First-principles data

Formula, Symmetry, Method, Remark, Result
monoclinic HfMg3N6Zr2, #12, r2SCAN shifted to the HSE06 gap, -, calculated absorption onset energy minus bandgap 1.09 eV; threshold energy for direct absorption of 10 per micrometer 3.23 eV; α_direct at λ = 589 nm 0.00 per μm; photovoltaic efficiency limit of a 0.5 μm film from direct optical transitions 2.2 %
monoclinic ErLaS3, #11, r2SCAN shifted to the HSE06 gap, 4f levels left out, calculated absorption onset energy minus bandgap 0.93 eV; threshold energy for direct absorption of 10 per micrometer 3.44 eV; α_direct at λ = 589 nm 0.26 per μm; photovoltaic efficiency limit of a 0.5 μm film from direct optical transitions 9.9 %
monoclinic Mg2N6Ta2Ti, #12, r2SCAN shifted to the HSE06 gap, -, calculated absorption onset energy minus bandgap 0.95 eV; threshold energy for direct absorption of 10 per micrometer 2.80 eV; α_direct at λ = 589 nm 0.00 per μm; photovoltaic efficiency limit of a 0.5 μm film from direct optical transitions 6.4 %
NaICl3, C2/m, r2SCAN+rVV10 shifted to the HSE06 gap, -, calculated absorption onset energy minus bandgap 0.15 eV; threshold energy for direct absorption of 10 per micrometer 2.18 eV; photovoltaic efficiency limit of a 0.5 μm film from direct optical transitions 19.5 %
triclinic GeLa3NiS7, #1, r2SCAN shifted to the HSE06 gap, -, calculated absorption onset energy minus bandgap 0.04 eV; threshold energy for direct absorption of 10 per micrometer 2.30 eV; α_direct at λ = 589 nm 0.00 per μm; photovoltaic efficiency limit of a 0.5 μm film from direct optical transitions 8.2 %
monoclinic CsKS3Ti, #15, r2SCAN+rVV10 shifted to the HSE06 gap, -, calculated absorption onset energy minus bandgap 0.00 eV; threshold energy for direct absorption of 10 per micrometer 2.91 eV; α_direct at λ = 589 nm 0.00 per μm; photovoltaic efficiency limit of a 0.5 μm film from direct optical transitions 15.0 %
rhombohedral Bi2MgSe4, #166, r2SCAN shifted to the HSE06 gap with spin–orbit coupling, -, calculated absorption onset energy minus bandgap 0.21 eV; threshold energy for direct absorption of 10 per micrometer 1.54 eV; α_direct at λ = 589 nm 19 per μm; photovoltaic efficiency limit of a 0.5 μm film from direct optical transitions 14.5 %
triclinic Cr3NiO12Y4, #2, r2SCAN+U shifted to the HSE06 gap, -, calculated absorption onset energy minus bandgap 0.02 eV; threshold energy for direct absorption of 10 per micrometer 4.79 eV; α_direct at λ = 589 nm 3.4 per μm; photovoltaic efficiency limit of a 0.5 μm film from direct optical transitions 29.5 %